First-principles data

According to r²SCAN, Y3ZnN (Cmcm) has a quadrupole coupling size (N) of 0.269 MHz and a highest NQR line (N) of 0.232 MHz.

According to a dielectric-dependent hybrid+SOC, β-Ga2O3/β-Al0.75Ga1.25O3 on β-AlGaO3(001) (remark: this method failed a lab check: barrier for holes) has a hole barrier from the first layer into the second of 0.029 eV.